DFT results

Formula & Symmetry & Functional & μ_0M_s [T] & Electron spin polarisation at ε$_{F}$ [%] \\
\hline
Fe2Rh5Al & Pbam & r2SCAN & 1.04 & 10 \\